First-principles data

Co-Ru compound CoRu7 (P-6m2, no. 187), Co_Ru + Ru_Co antisite pair, charge: 0 by DFT-r2SCAN → energy cost of swapping two nearby atoms -0.18 eV
ottemannite Sn2S3 (Pnma, no. 62), S_Sn + Sn_S antisite pair, charge: 0 by r2SCAN+rVV10 → energy cost of swapping two nearby atoms 2.91 eV
Sc4Sb3Te (Cmmm), Sb and Te on each other's sites, charge: 0 by r2SCAN+rVV10 → energy cost of swapping two nearby atoms -0.01 eV
Y2FeIr4Ge3 (yttrium iron iridium germanide) (P-4m2, no. 115), Fe_Ge + Ge_Fe antisite pair, charge: 0 by DFT-r2SCAN → energy cost of swapping two nearby atoms 0.60 eV
Sr-Ca-Pd-Pt compound SrCa2Pd2Pt7 (R-3m, no. 166), Pd_Pt + Pt_Pd antisite pair, charge: 0 by DFT-r2SCAN → energy cost of swapping two nearby atoms 0.36 eV
Y4C7 (yttrium carbide) (P21/c, no. 14), C_Y + Y_C antisite pair, charge: 0 by DFT-r2SCAN (remark: ends as another defect, in which an exchanged atom lies far from the site that it was given) → energy cost of swapping two nearby atoms 6.82 eV